First-principles data

According to r²SCAN, Sr3Al3Ge2SbO14 in P321 has a refractive index for light polarized perpendicular to the c axis of 1.744 and a refractive index for light polarized along the c axis of 1.755.

According to r²SCAN, AlAsS4 in I222, no. 23 has an index of refraction for a-polarized light of 2.272, a refractive index for light polarized along the b axis of 1.915 and a refractive index for light polarized along the c axis of 2.005.

According to r²SCAN, Ag2BeGeSe4 in I-4, no. 82 has a refractive index for light polarized perpendicular to the c axis of 2.846 and a refractive index for light polarized along the c axis of 2.812.

At the r²SCAN and r²SCAN+rVV10 level, K3SbS4 in Cmc21 shows an index of refraction for a-polarized light of 1.934, a refractive index for light polarized along the b axis of 1.916 and a refractive index for light polarized along the c axis of 1.927.